Calculated properties

## ordered Mg0.4Zn0.6O (Cm)
GGA-PBEsol results
unit cell volume (20 atoms): 237.0 Å³

## Fe15 Mn1 (Pm-3m)
SevenNet-l3i5 (machine-learned potential) results
unit cell volume (Z = 1): 184.4 Å³

## Mo1 S2 Se2 W1 (P3m1)
rev-vdW-DF2 results
unit cell volume: 114.9 Å³
number of formula units Z: 1
volume per atom: 19.14 Å³

## Hg5 La2 Si2 Zn1 (Amm2)
r²SCAN results
unit cell volume: 455.6 Å³
number of formula units Z: 2

## HfFe6Ge6-type GdMn6Ge6
r²SCAN results
unit cell volume (13 atoms): 189.5 Å³

## hexagonal-diamond germanium (P6_3/mmc)
rSCAN results
unit cell volume (4 atoms): 91.52 Å³

## Ga1 O3 Sc1 (Pmn2_1)
MACE-MPA-0+D3(BJ) (machine-learned potential) results
unit cell volume (Z = 4): 220.4 Å³
volume per atom: 11.02 Å³

## O4 Se1 Sn2 (Cm)
r2SCAN+rVV10 results
unit cell volume: 2191 Å³
number of atoms in the cell: 154